Simulation summary

* ordered Mg0.5Zn0.5Se (Pmn21): r2SCAN+rVV10 vibrational entropy (50 K) 9.2 J/(mol K), vibrational entropy (100 K) 25.0 J/(mol K), vibrational entropy (200 K) 51.0 J/(mol K), vibrational entropy (298 K) 68.8 J/(mol K), vibrational entropy (600 K) 102.4 J/(mol K), vibrational entropy (1000 K) 127.6 J/(mol K)
* Rb6CaI8 (R-3): r2SCAN+rVV10 vibrational entropy (50 K) 219 J/(mol K), vibrational entropy (100 K) 435 J/(mol K), vibrational entropy (200 K) 681 J/(mol K), vibrational entropy (298 K) 828 J/(mol K), vibrational entropy (600 K) 1088 J/(mol K), vibrational entropy (1000 K) 1278 J/(mol K)
* Ta4CN (C2/m): DFT-r2SCAN vibrational entropy (50 K) 10.8 J/(mol K), vibrational entropy (100 K) 45.0 J/(mol K), vibrational entropy (200 K) 105.6 J/(mol K), vibrational entropy (298 K) 150.6 J/(mol K), vibrational entropy (600 K) 243.6 J/(mol K), vibrational entropy (1000 K) 316.8 J/(mol K)
* GaSiO3 (P-31m): DFT-r2SCAN vibrational entropy (50 K) 2.0 J/(mol K), vibrational entropy (100 K) 11.0 J/(mol K), vibrational entropy (200 K) 36.5 J/(mol K), vibrational entropy (298 K) 63.5 J/(mol K), vibrational entropy (600 K) 131.0 J/(mol K), vibrational entropy (1000 K) 189.5 J/(mol K)
* Lu2ZnO4 (C2/m): DFT-r2SCAN vibrational entropy (50 K) 14.7 J/(mol K), vibrational entropy (100 K) 47.6 J/(mol K), vibrational entropy (200 K) 112.0 J/(mol K), vibrational entropy (298 K) 163.1 J/(mol K), vibrational entropy (600 K) 271.6 J/(mol K), vibrational entropy (1000 K) 357.7 J/(mol K)
* MgAl2TeSe3 (P1): r2SCAN+rVV10 vibrational entropy (50 K) 32.2 J/(mol K), vibrational entropy (100 K) 84.0 J/(mol K), vibrational entropy (200 K) 168.7 J/(mol K), vibrational entropy (298 K) 229.6 J/(mol K), vibrational entropy (600 K) 345.1 J/(mol K), vibrational entropy (1000 K) 433.3 J/(mol K)
* weberite-type Ag2NiCrF7 (Imma): r2SCAN+U vibrational entropy (50 K) 40 J/(mol K), vibrational entropy (100 K) 104 J/(mol K), vibrational entropy (200 K) 221 J/(mol K), vibrational entropy (298 K) 309 J/(mol K), vibrational entropy (600 K) 485 J/(mol K), vibrational entropy (1000 K) 622 J/(mol K)
* Mg4SnGe (R-3m): DFT-r2SCAN vibrational entropy (50 K) 16.2 J/(mol K), vibrational entropy (100 K) 58.2 J/(mol K), vibrational entropy (200 K) 135.6 J/(mol K), vibrational entropy (298 K) 189.0 J/(mol K), vibrational entropy (600 K) 289.8 J/(mol K), vibrational entropy (1000 K) 365.4 J/(mol K)
* α-MnS: DFT-r2SCAN vibrational entropy (50 K) 5.4 J/(mol K), vibrational entropy (100 K) 20.2 J/(mol K), vibrational entropy (200 K) 46.4 J/(mol K), vibrational entropy (298 K) 64.4 J/(mol K), vibrational entropy (600 K) 98.0 J/(mol K), vibrational entropy (1000 K) 123.4 J/(mol K) [experimental value: standard entropy 80.3 J/(mol K) (298 K)]
* Na3Rh(NO2)6 (R-3m): DFT-r2SCAN vibrational entropy (50 K) 40 J/(mol K), vibrational entropy (100 K) 136 J/(mol K), vibrational entropy (200 K) 315 J/(mol K), vibrational entropy (298 K) 449 J/(mol K), vibrational entropy (600 K) 739 J/(mol K), vibrational entropy (1000 K) 990 J/(mol K)
* AuF (Pnma): r2SCAN+rVV10 vibrational entropy (50 K) 9.2 J/(mol K), vibrational entropy (100 K) 23.8 J/(mol K), vibrational entropy (200 K) 47.6 J/(mol K), vibrational entropy (298 K) 64.8 J/(mol K), vibrational entropy (600 K) 97.6 J/(mol K), vibrational entropy (1000 K) 122.8 J/(mol K)
* ordered BaSe0.25S0.75 (Cmmm): r2SCAN+rVV10 vibrational entropy (50 K) 11.6 J/(mol K), vibrational entropy (100 K) 32.6 J/(mol K), vibrational entropy (200 K) 62.4 J/(mol K), vibrational entropy (298 K) 81.2 J/(mol K), vibrational entropy (600 K) 115.4 J/(mol K), vibrational entropy (1000 K) 140.8 J/(mol K)
* CuF3 (R-3c): DFT-r2SCAN vibrational entropy (50 K) 3.6 J/(mol K), vibrational entropy (100 K) 17.6 J/(mol K), vibrational entropy (200 K) 52.4 J/(mol K), vibrational entropy (298 K) 82.0 J/(mol K), vibrational entropy (600 K) 144.0 J/(mol K), vibrational entropy (1000 K) 193.6 J/(mol K)
* Na(H3PO4)(HSO4) (P21): r2SCAN+rVV10 vibrational entropy (50 K) 22 J/(mol K), vibrational entropy (100 K) 70 J/(mol K), vibrational entropy (200 K) 154 J/(mol K), vibrational entropy (298 K) 224 J/(mol K), vibrational entropy (600 K) 393 J/(mol K), vibrational entropy (1000 K) 548 J/(mol K)
* IrPTe (Pbca): DFT-r2SCAN vibrational entropy (50 K) 5.7 J/(mol K), vibrational entropy (100 K) 23.7 J/(mol K), vibrational entropy (200 K) 57.9 J/(mol K), vibrational entropy (298 K) 83.4 J/(mol K), vibrational entropy (600 K) 132.6 J/(mol K), vibrational entropy (1000 K) 170.4 J/(mol K)
* Zn2AlO2N (Cmc21): DFT-r2SCAN vibrational entropy (50 K) 6.0 J/(mol K), vibrational entropy (100 K) 25.2 J/(mol K), vibrational entropy (200 K) 69.0 J/(mol K), vibrational entropy (298 K) 107.4 J/(mol K), vibrational entropy (600 K) 195.0 J/(mol K), vibrational entropy (1000 K) 267.0 J/(mol K)